Calculated properties

When Au2S3 (Fdd2) is calculated with MACE-MPA-0 (machine-learned potential), the conventional cell volume (Z = 8) is 893.6 Å³. We ran GAM on CaAuZn2Si (I4mm) and found that its conventional cell volume is 194.4 Å³ and its number of atoms in the cell is 10.